First-principles data

When cubic Gd₃GaO (No. 221) is calculated with r2SCAN, the unit cell volume is 107.5 Å³ and the number of formula units Z is 1.
When trigonal CdGa₂O₂ (No. 164) is calculated with r2SCAN, the unit cell volume is 78.05 Å³, the number of atoms in the cell is 5 and the volume per atom is 15.61 Å³.